{"compound": "ZrSnSi2Se6", "space_group": "P312, No. 149", "method": "r2SCAN+rVV10", "conventional cell volume [Å³]": 262.7, "number of formula units Z": 1, "volume per atom [Å³]": 26.27}
{"compound": "SrNi2O3", "space_group": "Pmmn, No. 59", "method": "PBE+U", "cell volume V [Å³]": 169.2, "number of atoms in the cell": 12}
{"compound": "ZnTe", "space_group": "P-43m", "method": "GGA-PBE", "cell volume V [Å³]": 235.8, "number of formula units Z": 4, "volume per atom [Å³]": 29.47}
{"compound": "Ca2Cd3ZnO6", "space_group": "C2, No. 5", "method": "BLYP", "unit cell volume [Å³]": 489.9, "number of formula units Z": 2, "volume per atom [Å³]": 20.41}
{"compound": "HgZn3O4", "space_group": "C2/c, No. 15", "method": "r2SCAN+rVV10", "unit cell volume (32 atoms) [Å³]": 420.8, "volume per atom [Å³]": 13.15}
{"compound": "PbO2", "space_group": "Pnma, No. 62", "method": "GGA-PBEsol", "unit-cell volume (Z = 4) [Å³]": 160.6}
{"compound": "SrN3F", "space_group": "P21/m", "method": "vdW-DF-cx", "unit cell volume [Å³]": 137.8, "number of atoms in the cell": 10}
{"compound": "Rb3CeF6", "space_group": "Fm-3m", "method": "r2SCAN+U", "cell volume V [Å³]": 946.8, "number of atoms in the cell": 40}